Simulation summary

| Compound | Space group | Case | Functional | Result |
|---|---|---|---|---|
| Pd8Zn2Se | P4/mmm | neutral Se vacancy, Se-rich | r2SCAN meta-GGA | E_f 2.60 eV |
| ordered Ta0.5Nb0.5Rh | P4/mmm, #123 | - | r2SCAN meta-GGA | DOS at EF 0.75 per eV per atom |
| Sc2Zr | C2/m, #12 | - | r2SCAN meta-GGA | n(Sc 3d) per atom summed over filled states 1.8; Sc 3d-band center vs. EF (occupied states) -0.94 eV; n(Zr 4d) per atom summed over filled states 3.2; Zr 4d-band center vs. EF (occupied states) -1.17 eV |
| Fe2CoNi | I4/mmm, #139 | - | DFT (PBEsol) | net magnetization 1.76 μ_B/atom |